DFT (PBEsol) run on TaSi4Ge5 (space group Cm) finished: volume of the conventional unit cell = 442.9 Å³, number of atoms in the cell = 20
DFT (r2SCAN) run on BaCu3Si (space group Pmma, No. 51) finished: volume of the conventional unit cell (Z = 2) = 220.2 Å³
SevenNet-l3i5 (machine-learned potential) run on CdHgTe2 (space group P3m1, No. 156) finished: volume of the conventional unit cell (4 atoms) = 147.1 Å³
DFT (r2SCAN) run on AuAl8 (space group Cmmm, No. 65) finished: volume of the conventional unit cell (18 atoms) = 303.3 Å³
DFT (r2SCAN) run on Ba4Pd2O (space group I4/mmm) finished: volume of the conventional unit cell = 449.3 Å³, number of formula units Z = 2
r2SCAN+rVV10 run on Pb3SrO4 (space group Pm-3m, No. 221) finished: volume of the conventional unit cell (8 atoms) = 137.4 Å³
DFT (r2SCAN) run on B2 PtAl (space group Pm-3m, No. 221) finished: volume of the conventional unit cell = 28.81 Å³, number of atoms in the cell = 2, volume per atom = 14.41 Å³
PET-OMat-S+D3(BJ) (machine-learned potential) run on SnPtS4 (space group P3m1) finished: volume of the conventional unit cell (6 atoms) = 121.3 Å³, volume per atom = 20.22 Å³
DFT (PBEsol) run on InGa5Sb6 (space group P3m1) finished: volume of the conventional unit cell = 354.5 Å³, number of formula units Z = 1
OFR2 run on MgLa6Sn (space group P4/mmm, No. 123) finished: volume of the conventional unit cell (Z = 1) = 253.2 Å³
r2SCAN+D3 run on Ba2MgTeO6 (space group Fm-3m, No. 225) finished: volume of the conventional unit cell (Z = 4) = 530.8 Å³
DFT (PBEsol) run on BaAl2TiO6 (space group R-3, No. 148) finished: volume of the conventional unit cell (hexagonal axes, Z = 3) = 400.3 Å³